DFT results

1. cadmium tin nitride (I-42d, tetragonal): vdW-DF-C09 cell volume (Z = 4) 252.7 Å³
2. Zr2Cu2Si2AsP (P4mm, tetragonal): AM05 cell volume (8 atoms) 121.6 Å³
3. ZnGaAlS2O2 (C2, monoclinic): GGA-PBEsol cell volume (14 atoms) 227.2 Å³
4. Si20H46N2O2Zn2 (P-1): HSE06+D3 cell volume 1019 Å³, number of atoms in the cell 72